Simulation summary

1. Na2PdS2 (Cmc2_1): DFT-HSE06 high-frequency dielectric constant 5.57, refractive index (RI) 2.36, birefringence magnitude 0.852, below-gap reflectance 0.164, optical polarizability 14.4 Å³ per formula unit